Crystal, Symmetry, Functional, Result
Nb3Al2Mo4, P-3m1, PBEsol, cell volume V (9 atoms) 144.2 Å³; volume per atom 16.02 Å³
Hf4Te5S3, Cm, rev-vdW-DF2, cell volume V 674.3 Å³; number of formula units Z 2
cubic Cd4STe3, P-43m, PBEsol+D3(BJ), cell volume V 244.5 Å³; number of formula units Z 1
cubic HfPbPd, F-43m, r²SCAN, cell volume V (12 atoms) 262.5 Å³